We ran r2SCAN+rVV10 on CuCdAlTe3 (copper cadmium aluminum telluride) (Cm) and found that its electron mass parallel to the b-axis is 0.12 mₑ, its electron effective mass along a direction 24° from [001] is 0.15 mₑ and its effective mass of conduction electrons along a direction inclined 24° to the reciprocal lattice vector a* is 0.18 mₑ.